SrGaGeH (P3m1) | DFT (PBEsol) | unit cell volume (4 atoms) 75.11 Å³
Ca2RuPtO6 (C2/m) | r2SCAN meta-GGA | unit cell volume (20 atoms) 227.3 Å³ | volume per atom 11.37 Å³
Cd2Ge2Sb3P (C2) | r²SCAN+rVV10 | unit cell volume 457.4 Å³ | number of formula units Z 2
Mg5HgSTe5 (Cm) | DFT (PBEsol) | unit cell volume (24 atoms) 755.6 Å³ | volume per atom 31.49 Å³